DFT results

- RhGeS in P21: r2SCAN E_hull 16 meV per atom, cohesive energy per atom 4.68 eV per atom, density 6.99 g/cm³